Calculated properties

hybrid DFT (HSE06) run on MgGeP2 (#33) finished: magnetic moment = 0.00 μB/atom